First-principles data

Task: estimate the r2SCAN+rVV10 result for strontium molybdenum telluride (SrMo6Te6) (P-6, hexagonal).
Answer: theoretical Eg^SOC 0.00 eV

Task: estimate the r2SCAN result for Cu2AuSi (Pnma).
Answer: theoretical Eg^SOC 0.00 eV

Task: estimate the r2SCAN+rVV10 result for LaRhBi3 (Pbcm).
Answer: theoretical Eg^SOC 0.00 eV

Task: estimate the HSE06 result for (NSeS)(NS2)7(AsF6)8 (Cm).
Answer: theoretical Eg^SOC 2.87 eV

Task: estimate the HSE06 result for a random alloy of Ba2Sn0.889Zr0.111O4 (I4/mmm).
Answer: theoretical Eg^SOC 4.52 eV and theoretical minimum direct band gap 4.85 eV

Q: What does HSE06 give for barium nickel palladium antimonide (BaNiPdSb2) (I-4m2, tetragonal)?
A: The theoretical Eg^SOC is 0.00 eV.